Calculated properties

Co₄CuAgAl₂ (Cmmm), +4.5% biaxial strain in the (001) plane
functional: PBEsol+DMFT
Sommerfeld coefficient: 148.16 mJ/(mol K²)

CoPdNi (Imm2), -0.8% biaxial strain in the (001) plane
functional: PBEsol+DMFT
Sommerfeld coefficient: 93.78 mJ/(mol K²)

RbV₄S₈ (C2/m)
functional: DFT-r2SCAN
hull distance: 0.0 meV/atom
atomization energy per atom: 4.50 eV/atom
electronic density of states at the Fermi level N(E_F): 0.03 per eV per atom
Sommerfeld constant without mass enhancement: 0.9 mJ/(mol K²)
D_calc: 2.84 g/cm^3

MgFe₃Cu₂Al₄ (P4/mmm), double counting: fixed, bands: pbesol, kelvin: 600
functional: PBEsol+DMFT at 600 K with a fixed double counting
spectral weight on magnetic ions normalised to the total at the poorer edge of the DMFT energy gap, assigned 0 if there is no gap or a broad band sets it: 0.00 %
electronic heat capacity coefficient by DMFT: 38 mJ/(mol K²)

fluoborite (Mg₃(BO₃)F₃)
functional: DFT-r2SCAN
isochoric heat capacity C_V at T = 50 K: 10 J/(mol K)
isochoric heat capacity C_V at T = 100 K: 53 J/(mol K)
isochoric heat capacity C_V at T = 200 K: 132 J/(mol K)
isochoric heat capacity C_V at T = 298 K: 174 J/(mol K)
isochoric heat capacity C_V at T = 600 K: 222 J/(mol K)
isochoric heat capacity C_V at T = 1000 K: 238 J/(mol K)

MnPtSb (F-43m)
functional: DFT-r2SCAN
isochoric heat capacity C_V at T = 50 K: 27.0 J/(mol K)
isochoric heat capacity C_V at T = 100 K: 53.7 J/(mol K)
isochoric heat capacity C_V at T = 200 K: 68.4 J/(mol K)
isochoric heat capacity C_V at T = 298 K: 71.7 J/(mol K)
isochoric heat capacity C_V at T = 600 K: 74.1 J/(mol K)
isochoric heat capacity C_V at T = 1000 K: 74.7 J/(mol K)

PdPt3Ge2 (Pmc21)
functional: DFT-r2SCAN
hull distance: 35 meV/atom
atomization energy per atom: 5.24 eV/atom
electronic density of states at the Fermi level N(E_F): 0.17 per eV per atom
Sommerfeld constant without mass enhancement: 2.40 mJ/(mol K²)
D_calc: 14.9 g/cm^3
E_form (SOC): -0.390 eV/atom

Ti₃C₂O (C2/m)
functional: PBEsol+DMFT
Sommerfeld coefficient: 5.868 mJ/(mol K²)

MgAg₂Au (F4̄3m)
functional: DFT-r2SCAN
hull distance: 61 meV/atom
atomization energy per atom: 2.96 eV/atom
electronic density of states at the Fermi level N(E_F): 0.27 per eV per atom
Sommerfeld constant without mass enhancement: 2.60 mJ/(mol K²)
D_calc: 10.39 g/cm^3
E_form (SOC): -0.246 eV/atom

Nb₄O₅ (P4₂/nmc), -1.6% biaxial strain in the (110) plane
functional: PBEsol+DMFT
Sommerfeld coefficient: 4.401 mJ/(mol K²)

HfZrTiNi4As4 (Pm)
functional: DFT-r2SCAN
hull distance: 23 meV/atom
atomization energy per atom: 5.05 eV/atom
electronic density of states at the Fermi level N(E_F): 0.23 per eV per atom
Sommerfeld constant without mass enhancement: 5.9 mJ/(mol K²)
D_calc: 8.28 g/cm^3
E_form (SOC): -0.796 eV/atom

titanium diselenide (TiSe₂) (Fd3̄m)
functional: DFT-r2SCAN
lowest ω_opt(Γ) (< 0 if imaginary): 50.80 cm-1
linear CTE α_avg (300 K): 15.97 ×10⁻⁶ K⁻¹
thermodynamic Grüneisen parameter γ_th at room temperature: 1.296
constant-pressure heat capacity at room temperature: 72.03 J/(mol K)
entropy at 298.15 K: 102.93 J/(mol K)